Calculated properties

Ga3AlMg4Te4Se6 (Cm, no. 8) by PET-OMAD-S+D3(BJ) (machine-learned potential) -> cell volume 869.1 Å³, number of formula units Z 2
Ca7PbZr8B16O48 (R-3, no. 148) by PBE0 -> cell volume (hexagonal axes, 240 atoms) 2762 Å³, volume per atom 11.51 Å³
HgMnTe2 (R3m, no. 160) by LDA (remark: not the ground state) -> cell volume (hexagonal axes, 12 atoms) 378.5 Å³
LaGaSe3 (R-3c) by PBE -> cell volume (hexagonal axes, 30 atoms) 751.0 Å³, volume per atom 25.03 Å³
chromium(II) telluride (P42/mmc, no. 131) by r2SCAN -> cell volume 120.9 Å³, number of atoms in the cell 4
zinc blende ZnO by rSCAN -> cell volume (Z = 4) 93.96 Å³, volume per atom 11.75 Å³
zinc(II) selenide (P4/nmm, no. 129) by PBEsol+D3(BJ) -> cell volume (Z = 2) 79.79 Å³
cesium hexachlororuthenate (Fm-3m, no. 225) by CHGNet 0.3.0 (machine-learned potential) -> cell volume (Z = 4) 1176 Å³, volume per atom 32.67 Å³
IrSr3N3 (P63/m, no. 176) by r2SCAN -> cell volume 271.5 Å³, number of atoms in the cell 14
UPbTl2Se4 (P2/m, no. 10) by r2SCAN+rVV10 -> cell volume 241.0 Å³, number of atoms in the cell 8, volume per atom 30.13 Å³
Hg2SSe (P3m1, no. 156) by PBEsol -> cell volume (12 atoms) 325.9 Å³
YHf2Zr (Pmm2) by LDA -> cell volume (4 atoms) 90.92 Å³
Pb2Cd3Se3TeS (Cm, no. 8) by HSE06 -> cell volume 668.5 Å³, number of atoms in the cell 20
D022 niobium trialuminide by PBEsol -> cell volume (8 atoms) 125.3 Å³
Sr3NaSb2H (Immm, no. 71) by PET-MAD-S 1.6 (machine-learned potential) -> cell volume (14 atoms) 413.0 Å³
FeGaO2F2 (I41md) by r2SCAN+U -> cell volume (Z = 4) 259.4 Å³
AlFeSr2O5 (Ima2, no. 46) by r2SCAN+U -> cell volume 472.3 Å³, number of atoms in the cell 36
TaInSr2O6 (Fm-3m, no. 225) by SevenNet-0+D3(BJ) (machine-learned potential) -> cell volume 554.0 Å³, number of atoms in the cell 40
Al7P4Sb3 (R3m, no. 160) by PBEsol -> cell volume (hexagonal axes, 42 atoms) 1005 Å³, volume per atom 23.93 Å³
cubic calcium zirconium oxide by PBEsol -> cell volume 68.68 Å³, number of atoms in the cell 5
Nb2CaSrO6 (Pmc21, no. 26) by r2SCAN -> cell volume 253.4 Å³, number of formula units Z 2
V8AlMg3O16 (P-4m2, no. 115) by r2SCAN -> cell volume (Z = 1) 292.0 Å³
CuDyBaTe3 (Cmcm, no. 63) by r2SCAN+rVV10 -> cell volume (Z = 4) 737.3 Å³, volume per atom 30.72 Å³
SnPO3F (Cc) by r2SCAN -> cell volume (24 atoms) 408.7 Å³
MnNi2 (Fd-3m) by r2SCAN (remark: not the ground state) -> cell volume (Z = 8) 288.9 Å³, volume per atom 12.04 Å³
YPb2NbO6 (Amm2) by MACE-MPA-0 (machine-learned potential) -> cell volume 329.2 Å³, number of atoms in the cell 20, volume per atom 16.46 Å³
Hg2Pb2SSe3 (R3m, no. 160) by SG4 -> cell volume (hexagonal axes, 24 atoms) 768.8 Å³
Sr3Ga2SnGe (Imm2) by HSE06 -> cell volume (14 atoms) 412.5 Å³, volume per atom 29.46 Å³
zircon lutetium vanadate by PET-OMat-S (machine-learned potential) -> cell volume (24 atoms) 313.3 Å³
CoYGe5 (P4/mmm, no. 123) by PET-OMat-S (machine-learned potential) -> cell volume 126.3 Å³, number of atoms in the cell 7
Si2O7S (C2, no. 5) by HSE06 -> cell volume (40 atoms) 580.8 Å³
PbHgSTe (Pmm2) by PET-OMAD-S (machine-learned potential) -> cell volume 117.6 Å³, number of atoms in the cell 4